Li3AlSiO5 (Pna21) by DFT (r2SCAN) → nearest neighbours (Si–O) 1.60 Å, nearest neighbours (Al–O) 1.75 Å, nearest neighbours (Li–O) 1.88 Å
Li3Pr2B3O9 (P21/c, no. 14) by hybrid DFT (HSE06) (remark: 4f levels left out) → calculated least direct gap 6.43 eV
yttrium orthoscandate (YScO3) (P63cm, no. 185), Sc-site Mg by hybrid DFT (HSE06) → transition level above valence band (+1/-1) 0.81 eV, transition level below conduction band (+1/-1) 4.06 eV
GaNi4Ca (Cmmm, no. 65) by DFT (r2SCAN) → reflectance (450 nm) 55 %, reflectance (550 nm) 60 %, reflectance (633 nm) 62 %, reflectance (650 nm) 62 %